Simulation summary

Task: estimate the DFT-r2SCAN result for IrPdCuSn (F-43m).
Answer: closest Ir–Cu contact distance 2.70 angstrom, closest Ir–Sn contact distance 2.70 angstrom and closest Pd–Cu contact distance 2.70 angstrom

Q: What does r2SCAN+U give for RbVCl2F (P4/mmm)?
A: The valence-band separation Ev1 − Ev2 within the VBM spin channel is 0.00 eV.

Q: What does the study of a defect (r2SCAN, against HSE06's band edges) give for the Ag_i defect in β-cadmium diphosphide (P43212)?
A: The defect formation energy at mid-gap under the most favorable growth conditions is 1.42 eV and the energy to form the interstitial from its elemental reservoir at a mid-gap Fermi level is 1.42 eV.

Q: What does r2SCAN+rVV10 give for Cmm2 V2MoO8(010) on Cmcm Ta3N5(001)?
A: The ideal work of separation (W_sep) is 1.41 J m-2, the shortest film–substrate distance is 1.98 angstrom and the dipole-induced potential shift at the interface is 1.96 eV.

Task: estimate the SCAN result for HfZrAl4 (F-43m).
Answer: formation enthalpy -0.53 eV per atom

Q: What does r2SCAN with HSE06 band edges give for V2H deposited on Si(110) (remark: this method failed its lab check)?
A: The barrier height ΦBn is 0.48 eV and the barrier height ΦBp is 0.64 eV.

Task: estimate the DFT-r2SCAN result for SrPdGa (P-6m2).
Answer: real relative permittivity (n² − k²) at 633 nm -9.7 and imaginary part of the relative permittivity at 633 nm 6.5

Q: What does PET-MAD-S 1.6+D3(BJ) (machine-learned potential) give for an atomically thin sheet of HfSn2S3Se3 (R3) (3 ML)?
A: The cleavage energy is 0.32 J m-2.

Q: What does r2SCAN + SOC give for L12 Ni3Pt?
A: The mL(Ni) with spins along the a direction is 0.035 Bohr magnetons and the mL(Pt) with spins along the a direction is 0.102 Bohr magnetons.

Q: What does HSE06 + SOC give for CdGa4As4Se (R3m)?
A: The Seebeck coefficient α at 600 K without doping is -695 uV/K and the Seebeck coefficient α at 900 K without doping is -477 uV/K.

Q: What does r2SCAN+U give for CuNiHfO4 (P2/c)?
A: The formation enthalpy is -2.20 eV per atom.

Task: estimate the DFT-r2SCAN result for TiTaAl (Pnma).
Answer: unscreened Drude ħω_p 2.18 eV, smallest principal Drude plasma energy ħω_p 1.87 eV, lowest bulk plasmon energy 18.56 eV, fraction of incident sunlight absorbed by an opaque specimen 43 %, daylight transmission at 10 nm thickness 18 % and width of the photon-energy range with hyperbolic dispersion 0.00 eV

Q: What does DFT-r2SCAN give for Pd4Au3Zn(114) surface (I4/mmm) (remark: on (114))?
A: The kinetic barrier to dissociative adsorption of H2S gas with the r2SCAN meta-GGA is 0.00 eV.

Task: estimate the r2SCAN+rVV10 with HSE06 band edges result for the V_S defect in beta-germanium disulfide (P21/c) (Wyckoff 4e, fractional coordinates (0.33, 0.03, 0.8), defect formation energy minimized over allowed chemical potentials).
Answer: energy of formation for net charge +2 with the electron chemical potential at the VBM -0.33 eV, energy of formation for net charge +1 with the electron chemical potential at the VBM 0.96 eV, energy of formation for net charge 0 with the electron chemical potential at the VBM 0.91 eV, energy of formation for net charge -1 with the electron chemical potential at the VBM 3.56 eV and energy of formation for net charge -2 with the electron chemical potential at the VBM 6.47 eV

Task: estimate the r2SCAN+D3(BJ) result for C4H5F2NO2 (P21/c) (at 4.5 GPa).
Answer: longest C bond length in the first coordination shell 1.499 angstrom and ΔV/V -14.88 %

Task: estimate the DFT-r2SCAN result for SrY3In4 (P4/mmm).
Answer: formation enthalpy -0.56 eV per atom

Task: estimate the DFT-r2SCAN result for TaW3Mo4 (Pmmm).
Answer: bulk modulus B 282 GPa

Task: estimate the DFT-r2SCAN result for MgTiCuZn (F-43m).
Answer: shear modulus of elasticity 56.8 GPa, Young modulus 144 GPa, Poisson's ratio ν 0.27, D_calc 5.54 g/cc, inverse volume compressibility 103 GPa and universal anisotropic index 1.6

Q: What does DFT-r2SCAN give for BaSc2Sn2O (P4/mmm)?
A: The unscreened Drude ħω_p is 2.75 eV, the smallest principal Drude plasma energy ħω_p is 2.10 eV, the lowest bulk plasmon energy is 10.01 eV, the fraction of incident sunlight absorbed by an opaque specimen is 58 %, the daylight transmission at 10 nm thickness is 34 % and the width of the photon-energy range with hyperbolic dispersion is 0.00 eV.

Q: What does DFT-r2SCAN give for antiperovskite Pr3AlC?
A: The praseodymium 5d density of states at the Fermi energy per eV per praseodymium atom is 0.32, the aluminum 3p density of states at the Fermi energy per eV per aluminum atom is 0.48 and the carbon 2p density of states at the Fermi energy per eV per carbon atom is 0.44.

Q: What does DFT-r2SCAN give for LiSi2P3 (Cmc21)?
A: The net magnetic moment μ is 0.00 μB per atom.

Q: What does DFT-r2SCAN give for KZn2(BO3)Br2 (R32) (remark: without LO-TO splitting)?
A: The maximum zone-center phonon frequency (no LO-TO splitting) is 1263 cm^-1.

Q: What does PET-OMat-S (machine-learned potential) give for GaSnBi (I4mm)?
A: The bulk modulus B is 46 GPa.

Task: estimate the optB86b-vdW result for Mg6Ir2Ag (P-3m1) (remark: doubtful: it includes the strain energy of another functional's geometry).
Answer: formation enthalpy -0.27 eV per atom